First-principles data

OSr2Te [P4/nmm, tetragonal] by LDA => unit cell volume (8 atoms) 204.1 Å³
Ag2S2Sr [P-3m1, trigonal] by vdW-DF3-opt1 => unit cell volume (Z = 1) 107.3 Å³